DFT results

- Ag6SiO4(SO4) (I41/amd), Fe_Si: r2SCAN, against HSE06's band edges energy of the defect's acceptor level (E_VBM = 0) 0.63 eV, deepest defect level measured from the nearest band edge 0.28 eV
- Ga4SnSb2Se (I-42m), As on Se's site: a hydrogen-like model (on r2SCAN+rVV10's band mass) (remark: a hydrogen-like estimate) energy of the defect's acceptor level (E_VBM = 0) 0.02 eV, deepest defect level measured from the nearest band edge 0.02 eV
- CuCdGaS3 (Cm), Li_Cd: a hydrogen-like model (on r2SCAN's band mass) (remark: a hydrogen-like estimate) energy of the defect's acceptor level (E_VBM = 0) 0.07 eV, deepest defect level measured from the nearest band edge 0.07 eV
- ZnTe (P6422), N_i: a hydrogen-like model (on r2SCAN+rVV10's band mass) (remark: a hydrogen-like estimate) energy of the defect's acceptor level (E_VBM = 0) 0.02 eV, deepest defect level measured from the nearest band edge 0.02 eV